When RbVOBr3Cl (P1) is calculated with PET-OMat-S (machine-learned potential) (remark: doubtful: it relaxed to a cell whose proportions differ from the given one's by over 8%), the unit cell volume (Z = 1) is 232.5 Å³. When La2AsBr2 (R-3m) is calculated with vdW-DF3-opt2, the unit cell volume (hexagonal axes, Z = 3) is 477.8 Å³. When Cd5SSeTe3 (R3m) is calculated with BEEF-vdW, the volume of the unit cell (hexagonal axes, 30 atoms) is 1013 Å³. We ran SevenNet-l3i5 (machine-learned potential) on yttrium sesquioxide (R-3c) and found that its conventional cell volume (hexagonal axes, Z = 6) is 448.9 Å³. We ran DFT-r2SCAN on Mn2PbN3 (Cmcm) and found that its cell volume V is 330.7 Å³ and its number of formula units Z is 4. When VHf7 (P-6m2) is calculated with PET-OMat-S (machine-learned potential), the volume of the unit cell is 171.9 Å³ and the number of formula units Z is 1. When GeSSe (P21/c) is calculated with r2SCAN+D3(BJ), the cell volume V (Z = 4) is 312.6 Å³. We ran RPBE on BaSi4 (I4/mmm) and found that its cell volume is 226.6 Å³ and its number of formula units Z is 2. We ran DFT-PBEsol on Sn6Ge3Si5 (R3m) and found that its unit-cell volume (hexagonal axes, Z = 3) is 1114 Å³. We ran DFT-r2SCAN on AuScTe2 (R-3m) and found that its cell volume V (hexagonal axes, Z = 3) is 317.0 Å³. We ran DFT-HSE06 on BiSc3SbTe (C2/c) and found that its volume of the unit cell (24 atoms) is 617.4 Å³ and its volume per atom is 25.72 Å³. We ran DFT-r2SCAN on Mg7Si2Bi2 (Fd-3m) and found that its volume of the unit cell (Z = 8) is 2233 Å³. We ran DFT-HSE06 on FeMn (Pm-3m) (remark: doubtful) and found that its unit cell volume (Z = 1) is 29.82 Å³. When w-boron nitride (P6_3mc) is calculated with MS2, the unit cell volume (4 atoms) is 23.38 Å³. We ran DFT-r2SCAN on LiCaPaF8 (I-4) and found that its cell volume V (22 atoms) is 301.2 Å³. We ran r2SCAN+U on ordered W0.5Mo0.5O3 (P-6) and found that its unit cell volume (24 atoms) is 369.1 Å³.